r2SCAN meta-GGA predicts that Rb2CaMgAs2 [No. 115] has an electron effective mass of 0.19 electron masses.
r²SCAN+rVV10 predicts that C16H15NOS [No. 1] has an electron effective mass of 3.50 electron masses.
DFT-LDA predicts that C50H48N6O2 [No. 2] (remark: doubtful) has an electron effective mass of 1.44 electron masses.
MVS gives CsAlSeS [No. 40] an electron effective mass of 0.41 electron masses.
r2SCAN meta-GGA gives Li2PrTbO2Se2 [No. 99] an electron effective mass of 0.95 electron masses.
r²SCAN+rVV10 gives YIn2AlS6 [No. 15] an electron effective mass of 0.80 electron masses.
HSE06 hybrid DFT gives Ba2Al3GaO8 [No. 1] an electron effective mass of 0.44 electron masses.
r2SCAN meta-GGA gives hexagonal Gd2O3 [No. 164] ((11-20) in-plane biaxial strain of +1.6%) (remark: doubtful) an electron effective mass of 2.85 electron masses.
r2SCAN meta-GGA predicts that AgPd(SO4)2 [No. 12] has an electron effective mass of 2.10 electron masses.
r2SCAN meta-GGA gives Na4K2I5Cl [No. 12] (lattice parameters set to Na4Ag2I5Cl values) an electron effective mass of 0.33 electron masses.
r²SCAN+U predicts that AcFeTcO6 [P312] has an electron effective mass of 4.70 electron masses.
DFT (PBEsol) gives Ca3Y2MoO9 [No. 164] (remark: doubtful) an electron effective mass of 0.83 electron masses.